Calculated properties

Ca4InBi (space group P4mm, no. 99)
functional: r²SCAN
cell volume (6 atoms): 203.5 Å³

PrBi2O4Cl (space group P4/mmm, no. 123)
functional: PBEsol
volume of the conventional unit cell (Z = 1): 134.6 Å³

Cu2ZnTiS4 (space group I-4)
functional: r2SCAN+rVV10
volume of the unit cell (16 atoms): 297.9 Å³
volume per atom: 18.62 Å³

BaIrNiSi2 (space group I-4m2, no. 119)
functional: MACE-MPA-0 (machine-learned potential)
unit cell volume (Z = 2): 204.7 Å³

Sr2CaBN3 (space group P4/mmm)
functional: r²SCAN
unit-cell volume: 115.7 Å³
number of formula units Z: 1

InGa3AsSb3 (space group Pm, no. 6)
functional: HSE06
cell volume (8 atoms): 231.3 Å³

CsK2CeI8 (space group P2/m)
functional: r2SCAN+rVV10
cell volume: 510.4 Å³
number of atoms in the cell: 12
volume per atom: 42.53 Å³

Rb2Tl2Al3F13 (space group C2/m, no. 12)
functional: r2SCAN+rVV10
volume of the conventional unit cell: 595.2 Å³
number of atoms in the cell: 40
volume per atom: 14.88 Å³

InAl4As4P (space group R3m)
functional: PBEsol
unit cell volume (hexagonal axes): 699.8 Å³
number of formula units Z: 3

ZrCrAs (space group Pnma, no. 62)
functional: r²SCAN
volume of the conventional unit cell (Z = 4): 202.1 Å³
volume per atom: 16.84 Å³

hcp Y (space group P63/mmc)
functional: MEAM (force field)
unit cell volume (2 atoms): 66.35 Å³

FrGaS2 (space group C2/c)
functional: PBEsol
volume of the conventional unit cell (16 atoms): 500.1 Å³

Cs3Br2Cl (space group P-3m1)
functional: LDA
unit cell volume (6 atoms): 203.7 Å³
volume per atom: 33.96 Å³

Na2AgUCl8 (space group P2/m)
functional: r2SCAN+U
conventional cell volume: 342.0 Å³
number of atoms in the cell: 12
volume per atom: 28.50 Å³

Cu
functional: LDA
unit cell volume: 43.92 Å³
number of atoms in the cell: 4
volume per atom: 10.98 Å³

Tb3Fe2Si7 (space group Cmmm, no. 65)
functional: PBE
unit cell volume: 405.4 Å³
number of atoms in the cell: 24

Li2GeTe3 (space group Cmc21)
functional: r²SCAN
unit cell volume (24 atoms): 739.2 Å³
volume per atom: 30.80 Å³

Ca2Co4Ge3P (space group P4mm, no. 99)
functional: r²SCAN
volume of the unit cell (10 atoms): 155.0 Å³

HgMn6Te7 (space group I-4m2)
functional: MACE-MPA-0 (machine-learned potential)
unit-cell volume (28 atoms): 940.3 Å³

BaBr2 (space group R3m, no. 160)
functional: r²SCAN
volume of the conventional unit cell (hexagonal axes): 384.5 Å³
number of formula units Z: 3

Cs2SrPb2Se4 (space group C2/m, no. 12)
functional: SevenNet-l3i5 (machine-learned potential)
conventional cell volume: 700.7 Å³
number of formula units Z: 2

Zn2C3 (space group C2/m, no. 12)
functional: PBEsol
unit cell volume: 114.0 Å³
number of atoms in the cell: 10

YTi17Ir18 (space group P4/mmm, no. 123)
functional: r²SCAN
volume of the unit cell: 544.0 Å³
number of atoms in the cell: 36

Re2TcB (space group Cmcm, no. 63)
functional: r²SCAN
unit cell volume (Z = 4): 195.5 Å³